Simulation summary

[r2SCAN+rVV10] tetragonal LaOCl (001) deposited on fcc Ag (100) (remark: this method missed its lab check): bulk static εzz of the film material (z along the film normal) = 10.5, optical dielectric constant of the film's bulk crystal along the film normal = 3.95